compound & space group & theory & FM stabilisation energy against the most favourable competing order [meV per magnetic atom] \\
\hline
ScMnCo$_{4}$Al$_{2}$ & P4/mmm, no. 123 & r2SCAN meta-GGA & -15 \\
LiMgCo3Sn3 & P-3m1 & r2SCAN meta-GGA & -9 \\